Simulation summary

La$_{2}$SiBC (space group P2$_{1}$/m, no. 11) by r²SCAN → plasma energy 2.75 eV, rms band velocity at the Fermi level 3.21 ×10⁵ m/s, ρλ 22.7 ×10⁻¹⁶ Ω m², ħω_p,min 2.01 eV, largest intraband plasma frequency 3.73 eV, figure of merit ρλ along the optimal transport axis 12.6 ×10⁻¹⁶ Ω m²
(010) KBr$_{3}$ surface (space group P$\bar{1}$, no. 2), thickness t = 12.3 Å by LDA → surface electron affinity χ 4.9 eV
LiGeNO (space group Pmmn, no. 59) by HSE06 (remark: doubtful) → harmonic mean of the directional hole effective masses 0.732 mₑ
Mg$_{4}$Pd$_{9}$Al$_{24}$ (space group P$\bar{1}$, no. 2) by r²SCAN → calculated energy gap 0.0 eV
Ti4CrCN4 (space group R3m), Pb substituting for Ti (site 2 of 4), 1 in 16 by PBEsol → substitution energy 9.4 eV
BaF$_{2}$(110) (Fm$\bar{3}$m) grown on InAs(110) (F$\bar{4}$3m), lattice match 3 by r2SCAN+rVV10 → work per unit area to separate the interface into two free surfaces 0.325 J m⁻², shortest film–substrate distance 2.16 Å, interfacial dipole energy -2.08 eV
Mn$_{2}$O$_{3}$F (space group Cmcm, no. 63) by r2SCAN+U → m(F) 0.06 Bohr magnetons
Cr$_{6}$Pt (space group C2/m, no. 12) by r²SCAN → enthalpy of formation -0.1 eV per atom